Simulation summary

KMnMoO₄F in C2/c | r2SCAN meta-GGA | volume: 15.9 Å³ per atom
LaSi₂TaO₈ in I4̄m2 | GGA-PBEsol (remark: doubtful) | mean lattice thermal conductivity at 300 K: 4.209 W/(m K) | lattice thermal conductivity across the c axis at 300 K: 4.065 W/(m K) | lattice thermal conductivity along the c axis at 300 K: 4.496 W/(m K) | mean lattice thermal conductivity at 300 K with a single isotope of each element: 4.213 W/(m K)
CdIn4As4Se in R3m, interstitial Mg | a hydrogen-like model (on r2SCAN+rVV10's band mass) (remark: a hydrogen-like estimate) | defect's donor level, below the conduction-band bottom: 0.00 eV | defect's deepest level, from the nearer band edge: 0.02 eV
HfZrRh in Cmcm | r2SCAN meta-GGA | mean Bader charge (Hf): 0.82 e | mean Bader charge (Zr): 1.01 e | mean Bader charge (Rh): -1.64 e
tetragonal LiOH(001) covered by cubic CaS(100) | r2SCAN+rVV10 with HSE06 band edges | valence offset (film less substrate): 2.16 eV | conduction offset (film less substrate): -0.631 eV
Rb₅GdCr₄O₁₆ in P2/m | r2SCAN meta-GGA | electron density of states mass: 4.7 m_e | effective density of conduction states at 300 K: 2.5e+20 per cm³ | distance to the next conduction band of its spin: 0.00 eV | distance to the conduction bottom of the other spin: 0.03 eV | hole mass: 14 m_e | hole density of states mass: 9.0 m_e
Ba₂AgGa₄Al₃ in P4̄m2 | r2SCAN meta-GGA | elastic constant (C11): 90.5 GPa | elastic constant (C12): 29.0 GPa | elastic constant (C13): 41.9 GPa | elastic constant (C33): 90.6 GPa | elastic constant (C44): 37.7 GPa | elastic constant (C66): 31.9 GPa
SrPtIn₄ in Cmcm | r2SCAN, from the Fermi surface | mean plasma frequency: 4.81 eV
Cu₃MoS₄ in P4̄3m | r2SCAN meta-GGA (remark: without LO-TO splitting) | highest zone-center phonon: 408 cm⁻¹
Mn2IrCo2PdGa2 in P-4m2, +1.2% biaxial strain in the (001) plane | PET-OMat-S (machine-learned potential) | volume: 13.3 Å³ per atom
amorphous Si68Al18P14 oxide | r2SCAN meta-GGA (remark: a learned potential made the glass) | static dielectric constant: 4.075
NbCo₂Ni₂Ag in Imm2 | GGA-PBEsol | mean distance from Ni to its 6 nearest neighbours: 2.349 Å
HfFeC in P-62m | r2SCAN meta-GGA (remark: metallic, and in good metals electrons carry most of the heat) | bulk over shear modulus: 1.52 | longitudinal sound speed: 5.90 km/s | transverse sound speed: 3.49 km/s | mean sound speed: 3.87 km/s | Debye temperature: 515 K | minimum lattice thermal conductivity: 1.4 W/(m K)
HgGeTeO₆ in P312 | r2SCAN-L | formation energy: -1.14 eV per atom
KBi2NbO6 in C2/c, Ba substituting for K, 1 in 4 | GGA-PBEsol | lattice constant a: 10.63 Å | lattice constant b: 10.02 Å | lattice constant c: 6.326 Å | mean distance from the doped site to its 6 nearest neighbours: 2.685 Å | change in volume per atom: -0.120 %
MgZrPt in Pnma | r2SCAN meta-GGA | reflectance (450 nm): 45 % | reflectance (550 nm): 44 % | reflectance (633 nm): 47 % | reflectance (650 nm): 48 %
SrLa₂Se₄ in I4̄2d | r2SCAN+rVV10 | energy above hull: 0.0 meV/atom | cohesive energy: 5.41 eV/atom | density: 5.97 g/cm³
non-crystalline O-Hf (33.3 at.% Hf, balance O), Br in an interstitial position | HSE06 hybrid DFT (remark: this method missed its lab check; a learned potential made the glass) | standard deviation over sites of the vertical level above valence band (charge +1 to 0): 0.40 eV | standard deviation over sites of the vertical level above valence band (charge 0 to +1): 0.19 eV | standard deviation over sites of the vertical level above valence band (charge 0 to -1): 0.37 eV
CaBiIn₂Te₄ in P2/m | r2SCAN+rVV10 | bulk modulus: 41 GPa
Ni₅Al₃ in Pbam | r2SCAN meta-GGA | formation energy: -0.56 eV per atom
RuPS (100) surface in P2₁/c, terminated by S over Ru | r2SCAN meta-GGA | work function: 4.89 eV
CdIn₄P₄Se in R3m, In-site vacancy, site 3a at 0 0 0.59, in the growth that favours it most | r2SCAN+rVV10 with HSE06 band edges | formation energy with Fermi level in mid gap: 3.00 eV
NbRhTe₅ in Cmcm | r2SCAN+rVV10 | electrons per atom (filled shells, Rh 4d): 8.4 | band centre from the Fermi level (filled shells, Rh 4d): -2.51 eV | electrons per atom (filled shells, Nb 4d): 4.3 | band centre from the Fermi level (filled shells, Nb 4d): -2.50 eV | electrons per atom (filled shells, Te 5s): 1.8 | band centre from the Fermi level (filled shells, Te 5s): -11.27 eV
Ni₂Sc₂O₇ in Fd3̄m, Ni-on-Sc antisite, in equilibrium with the phases into which the crystal would decompose | r2SCAN with HSE06 band edges | formation energy with Fermi level at valence band top (charge +3): 1.38 eV | formation energy with Fermi level at valence band top (charge +1): 0.55 eV | formation energy with Fermi level at valence band top (charge 0): 1.25 eV | formation energy with Fermi level at valence band top (charge -1): 2.66 eV